According to r²SCAN, orthorhombic Zr-Ta-Ga compound ZrTa3Ga2 (Fmm2) has an energy above the hull (EAH) of 48 meV per atom, a cohesive energy (E_coh) of 6.23 eV per atom, an electronic density of states at the Fermi level N(E_F) of 0.51 per eV per atom, an unenhanced Sommerfeld coefficient γ of 7.20 mJ/(mol K²), a theoretical density of 12.25 g/cm^3 and a spin-orbit-corrected formation energy per atom of -0.357 eV per atom.
According to r²SCAN, orthorhombic Ni-Pt-Al compound NiPt6Al2 (Fmmm) has an energy above the hull (EAH) of 5 meV per atom, a cohesive energy (E_coh) of 5.76 eV per atom, an electronic density of states at the Fermi level N(E_F) of 0.55 per eV per atom, an unenhanced Sommerfeld coefficient γ of 11.70 mJ/(mol K²), a theoretical density of 16.62 g/cm^3 and a spin-orbit-corrected formation energy per atom of -0.632 eV per atom.
At the r²SCAN+U+rVV10 level, CoTa2F12 (P-1) shows a vibrational entropy at 50 K of 45 J/(mol K), a vibrational entropy at 100 K of 126 J/(mol K), a vibrational entropy at 200 K of 273 J/(mol K), a vibrational entropy at 298 K of 386 J/(mol K), a vibrational entropy at 600 K of 618 J/(mol K) and a vibrational entropy at 1000 K of 801 J/(mol K).
At the r²SCAN+rVV10 level, amorphous Zr74Si26 oxide (remark: a learned potential made the glass) shows a S_vib at T = 300 K of 2.12 k_B per atom and a phonon zero-point energy of 77.5 meV per atom.
According to r²SCAN, tetragonal La-Pd-Ga compound LaPd2Ga2 (P4/nmm) has a constant-volume heat capacity (Cv, 50 K) of 56.0 J/(mol K), a constant-volume heat capacity (Cv, 100 K) of 95.0 J/(mol K), a constant-volume heat capacity (Cv, 200 K) of 115.5 J/(mol K), a constant-volume heat capacity (Cv, 298 K) of 120.5 J/(mol K), a constant-volume heat capacity (Cv, 600 K) of 123.5 J/(mol K) and a constant-volume heat capacity (Cv, 1000 K) of 124.5 J/(mol K).
According to r²SCAN+U, Ruddlesden-Popper Fe3O10Sr4 has an energy above the hull (EAH) of 0.0 meV per atom, an electronic density of states at the Fermi level N(E_F) of 0.10 per eV per atom, an unenhanced Sommerfeld coefficient γ of 4.2 mJ/(mol K²) and a theoretical density of 5.45 g/cm^3.
According to PBEsol+DMFT, Zr3RuZn2 (P4/mmm) has a γ_el of 5.298 mJ/(mol K²).
At the r²SCAN level, tetragonal Mg-Pt-Ag compound Mg5Pt4Ag (P4/mmm) shows an energy above the hull (EAH) of 11 meV per atom, a cohesive energy (E_coh) of 4.18 eV per atom, an electronic density of states at the Fermi level N(E_F) of 0.22 per eV per atom, an unenhanced Sommerfeld coefficient γ of 5.3 mJ/(mol K²), a theoretical density of 10.5 g/cm^3 and a spin-orbit-corrected formation energy per atom of -0.739 eV per atom.
At the PBEsol+DMFT level, the (110) surface of tetragonal Ta-Pd compound TaPd (P4/nmm) (9.3 Å film) shows a γ_el of 3.626 mJ/(mol K²).
According to PBEsol+DMFT, tetragonal Sc-Zr-Co-Zn compound ScZrCoZn (P4mm) has a γ_el of 14.552 mJ/(mol K²).
According to PBEsol+DMFT, Nb2Fe3Co (P63/mmc) (at 12 GPa) has a γ_el of 26.502 mJ/(mol K²).
At the r²SCAN level, monoclinic Sr-Zn compound Sr3Zn5 (C2/m) shows an energy above the hull (EAH) of 90 meV per atom, a cohesive energy (E_coh) of 1.74 eV per atom, an electronic density of states at the Fermi level N(E_F) of 0.63 per eV per atom, an unenhanced Sommerfeld coefficient γ of 11.76 mJ/(mol K²) and a theoretical density of 4.61 g/cm^3.
According to r²SCAN, tetragonal V-Ni-Pd compound VNi4Pd3 (I4/mmm) has an energy above the hull (EAH) of 86 meV per atom, a cohesive energy (E_coh) of 4.51 eV per atom, an electronic density of states at the Fermi level N(E_F) of 0.80 per eV per atom, an unenhanced Sommerfeld coefficient γ of 15.12 mJ/(mol K²) and a theoretical density of 10.11 g/cm^3.
According to PBEsol+DMFT, rutile VO2 (P42/mnm) has a γ_el of 21.189 mJ/(mol K²).
According to r²SCAN, orthorhombic Sr-Ir-Zn compound SrIrZn2 (Cmcm) has an energy above the hull (EAH) of 25 meV per atom, a cohesive energy (E_coh) of 3.32 eV per atom, an electronic density of states at the Fermi level N(E_F) of 0.55 per eV per atom, an unenhanced Sommerfeld coefficient γ of 5.16 mJ/(mol K²), a theoretical density of 7.98 g/cm^3 and a spin-orbit-corrected formation energy per atom of -0.336 eV per atom.
At the r²SCAN level, beta-BMn shows a constant-volume heat capacity (Cv, 50 K) of 1.2 J/(mol K), a constant-volume heat capacity (Cv, 100 K) of 9.2 J/(mol K), a constant-volume heat capacity (Cv, 200 K) of 25.0 J/(mol K), a constant-volume heat capacity (Cv, 298 K) of 34.6 J/(mol K), a constant-volume heat capacity (Cv, 600 K) of 45.0 J/(mol K) and a constant-volume heat capacity (Cv, 1000 K) of 48.0 J/(mol K). Experimentally, it has a heat capacity of 35.8 J/(mol K) (orthorhombic, 298.15 K).
According to r²SCAN, tetragonal Sc-Ni-Bi compound Sc2Ni2Bi (P4/mbm) has an energy above the hull (EAH) of 145 meV per atom, a cohesive energy (E_coh) of 4.42 eV per atom, an electronic density of states at the Fermi level N(E_F) of 0.66 per eV per atom, an unenhanced Sommerfeld coefficient γ of 7.75 mJ/(mol K²), a theoretical density of 7.86 g/cm^3 and a spin-orbit-corrected formation energy per atom of -0.462 eV per atom.
At the r²SCAN+rVV10 level, KBaCrS4 (P21/m) shows an energy above the hull (EAH) of 95 meV per atom, a cohesive energy (E_coh) of 4.11 eV per atom, an electronic density of states at the Fermi level N(E_F) of 0.36 per eV per atom, an unenhanced Sommerfeld coefficient γ of 5.88 mJ/(mol K²) and a theoretical density of 3.20 g/cm^3.
According to r²SCAN, hexagonal lutetium copper oxide LuCuO2 (P6_3/mmc) has a vibrational entropy at 50 K of 13.2 J/(mol K), a vibrational entropy at 100 K of 36.0 J/(mol K), a vibrational entropy at 200 K of 74.0 J/(mol K), a vibrational entropy at 298 K of 104.0 J/(mol K), a vibrational entropy at 600 K of 166.0 J/(mol K) and a vibrational entropy at 1000 K of 215.2 J/(mol K).
At the r²SCAN+U+rVV10 level, hexagonal molybdenum bromide MoBr3 (P6_3/mcm) shows a vibrational entropy at 50 K of 29.6 J/(mol K), a vibrational entropy at 100 K of 69.2 J/(mol K), a vibrational entropy at 200 K of 126.4 J/(mol K), a vibrational entropy at 298 K of 163.6 J/(mol K), a vibrational entropy at 600 K of 232.0 J/(mol K) and a vibrational entropy at 1000 K of 282.4 J/(mol K). As measured, MoBr3 (phase not stated) has a standard entropy of 175 J/(mol K) (298 K).
At the r²SCAN, quasi-harmonic to first order, at constant pressure, with the electrons' part, if any level, monoclinic O6SbScSr2 shows a r2SCAN-calculated heat capacity Cp at 300 K of 202 J/(mol K).
According to r²SCAN, tetragonal calcium lanthanum aluminum oxide CaLaAlO4 (I4mm) has a vibrational entropy at 50 K of 6.3 J/(mol K), a vibrational entropy at 100 K of 31.5 J/(mol K), a vibrational entropy at 200 K of 88.2 J/(mol K), a vibrational entropy at 298 K of 137.9 J/(mol K), a vibrational entropy at 600 K of 243.6 J/(mol K) and a vibrational entropy at 1000 K of 329.0 J/(mol K).
According to r²SCAN, alpha-MgNa2Pb has an energy above the hull (EAH) of 0.0 meV per atom, a cohesive energy (E_coh) of 1.92 eV per atom, an electronic density of states at the Fermi level N(E_F) of 0.016 per eV per atom, an unenhanced Sommerfeld coefficient γ of 0.16 mJ/(mol K²), a theoretical density of 4.05 g/cm^3 and a spin-orbit-corrected formation energy per atom of -0.265 eV per atom.
According to r²SCAN, tetragonal Sc-Cu compound ScCu2 (I4/mmm) has an energy above the hull (EAH) of 0.0 meV per atom, a cohesive energy (E_coh) of 4.18 eV per atom, an electronic density of states at the Fermi level N(E_F) of 0.36 per eV per atom, an unenhanced Sommerfeld coefficient γ of 2.58 mJ/(mol K²) and a theoretical density of 6.42 g/cm^3.
At the r²SCAN+rVV10 level, Cs4CeTh3S8 (R-3m) shows an energy above the hull (EAH) of 43 meV per atom, a cohesive energy (E_coh) of 5.17 eV per atom, an electronic density of states at the Fermi level N(E_F) of 0.69 per eV per atom, an unenhanced Sommerfeld coefficient γ of 25.9 mJ/(mol K²) and a theoretical density of 5.55 g/cm^3.
At the r²SCAN+rVV10 level, monoclinic thallium protactinium sulfide Tl5PaS6 (C2/m) shows an energy above the hull (EAH) of 19 meV per atom, a cohesive energy (E_coh) of 3.87 eV per atom, an electronic density of states at the Fermi level N(E_F) of 0.57 per eV per atom, an unenhanced Sommerfeld coefficient γ of 16.2 mJ/(mol K²), a theoretical density of 7.52 g/cm^3 and a spin-orbit-corrected formation energy per atom of -0.734 eV per atom.
At the PBEsol+DMFT level, Sc2CoIn (P4/mmm) (-1.5% biaxial strain in the (100) plane, other dimensions held) shows a γ_el of 12.232 mJ/(mol K²).
According to r²SCAN+rVV10, melt-quenched amorphous Hf0.48Sc0.23Al0.19La0.1O1.74 (remark: a learned potential made the glass) has a S_vib at T = 300 K of 2.31 k_B per atom and a phonon zero-point energy of 70.0 meV per atom.
At the r²SCAN level, orthorhombic Nb-W-Mo compound Nb6W5Mo (Immm) shows an energy above the hull (EAH) of 21 meV per atom, a cohesive energy (E_coh) of 7.06 eV per atom, an electronic density of states at the Fermi level N(E_F) of 0.57 per eV per atom, an unenhanced Sommerfeld coefficient γ of 16.2 mJ/(mol K²), a theoretical density of 12.99 g/cm^3 and a spin-orbit-corrected formation energy per atom of -0.038 eV per atom.
According to r²SCAN, rhombohedral Sr-Mg-In compound Sr4MgIn2 (R-3m) has an energy above the hull (EAH) of 50 meV per atom, a cohesive energy (E_coh) of 2.29 eV per atom, an electronic density of states at the Fermi level N(E_F) of 0.81 per eV per atom, an unenhanced Sommerfeld coefficient γ of 13.44 mJ/(mol K²) and a theoretical density of 3.75 g/cm^3.
According to r²SCAN, tetragonal lanthanum indium germanide LaInGe2 (P4/mmm) has an energy above the hull (EAH) of 107 meV per atom, a cohesive energy (E_coh) of 4.00 eV per atom, an electronic density of states at the Fermi level N(E_F) of 0.44 per eV per atom, an unenhanced Sommerfeld coefficient γ of 4.20 mJ/(mol K²) and a theoretical density of 7.04 g/cm^3.
According to r²SCAN+rVV10, melt-quenched amorphous Zr0.35La0.13Te0.52O1.935 (remark: a learned potential made the glass) has a S_vib at T = 300 K of 2.71 k_B per atom and a phonon zero-point energy of 63.1 meV per atom.